Computed values

Q: What does HSE06 give for the (120) surface of wadsleyite (magnesium orthosilicate) (Imma, No. 74) (2 O (out of Mg4O8) termination above Si, Mg4O6 (out of Mg4O8) and Si, from the bulk band edges)?
A: The surface EA is 1.32 eV.

Q: What does r2SCAN and r2SCAN+rVV10 give for Se2O2F2 (C2, No. 5) (remark: signs depend on the cell's orientation)?
A: The 12 component of the linear electro-optic tensor r is 19.0 pm/V, the 22 component of the linear electro-optic tensor r is 14.5 pm/V, the 61 component of the linear electro-optic tensor r is 10.7 pm/V, the 32 component of the linear electro-optic tensor r is -5.69 pm/V, the 52 component of the linear electro-optic tensor r is -4.75 pm/V and the 63 component of the linear electro-optic tensor r is -3.93 pm/V.